DFT results

With DFT (r2SCAN), we obtain for La2SnAs (R-3m, #166) a total spin moment of 0.00 μB/formula unit.
Calculations on MnVCo6In4 (C2/m, #12) with GAM (remark: doubtful; another spin order may be lower) yield a total spin moment of 8.37 μB/formula unit.
With DFT-PBEsol, we obtain for CaFeOSe (P21, #4) a total spin moment of 0.00 μB/formula unit.
Calculations on Ir2CoCuAl2 (P4mm, #99) with DFT-PBEsol yield a total spin moment of 0.26 μB/formula unit.
Calculations on TmNi4As2 (P42/mnm, #136) with DFT (r2SCAN) (remark: 4f moments left out) yield a total spin moment of 0.00 μB/formula unit.
With DFT (r2SCAN), we obtain for PuReB2 (Pnma, #62) a total spin moment of 0.00 μB/formula unit.
Calculations on gold sesquioxide (Au2O3) (Fdd2, #43) with DFT (r2SCAN) yield a total spin moment of 0.00 μB/formula unit.
Calculations on Cu2ZnGeO4 (P2/c, #13) with HSE06+D3 yield a total spin moment of 0.00 μB/formula unit.
With DFT (r2SCAN), we obtain for ScIn4N5 (Pm, #6) a total spin moment of 0.00 μB/formula unit.
Calculations on CoSnF6 (Fm-3m, #225) with hybrid DFT (HSE06) (remark: another spin order may be lower) yield a total spin moment of 3.00 μB/formula unit.
With r2SCAN+rVV10, we obtain for Cs2BeMn2Se4 (P42/nnm, #134) a total spin moment of 0.00 μB/formula unit.
Calculations on Mg3HfBe2B26 (P1, #1) with r2SCAN+rVV10 yield a total spin moment of 0.00 μB/formula unit.